formula & symmetry & system & method & phonon frequency below which 50% of the heat is carried [cm^-1] & phonon frequency below which 90% of the heat is carried [cm^-1] \\
\hline
FeGaRuO6 & P-31c & at 600 K & r²SCAN+U & 72 & 191 \\
NiIrF$_{6}$ & R$\bar{3}$ & at 600 kelvin & r²SCAN+U & 61 & 180 \\